DFT results

According to r2SCAN, InFeTi<sub>2</sub> in P4/mmm has a number of electrons in occupied 5p states per In atom of 2.6 and an In 5p-band center vs. E<sub>F</sub> (occupied states) of -3.17 eV.
According to r2SCAN+rVV10, La<sub>2</sub>YCBi in P4/mmm has a number of electrons in occupied 5d states per La atom of 2.2, a number of electrons in occupied 4f states per La atom of 0.2, a La 4f-band center vs. E<sub>F</sub> (occupied states) of -1.71 eV, a number of electrons in occupied 4d states per Y atom of 1.8, a number of electrons in occupied 2p states per C atom of 3.2 and a C 2p-band center vs. E<sub>F</sub> (occupied states) of -2.22 eV.
At the r2SCAN level, Y2Si2O7 in Pnma shows a number of electrons in occupied 4d states per Y atom of 1.1, an Y 4d-band center vs. VBM (occupied states) of -2.72 eV, a number of electrons in occupied 3p states per Si atom of 0.9, a Si 3p-band center vs. VBM (occupied states) of -3.83 eV, a number of electrons in occupied 2p states per O atom of 5.1 and an O 2p-band center vs. VBM (occupied states) of -2.27 eV.
At the r2SCAN level, Zn<sub>2</sub>Dy in Imma shows a number of electrons in occupied 5d states per Dy atom of 2.7, a Dy 5d-band center vs. E<sub>F</sub> (occupied states) of -1.93 eV, a number of electrons in occupied 3d states per Zn atom of 9.9 and a Zn 3d-band center vs. E<sub>F</sub> (occupied states) of -7.24 eV.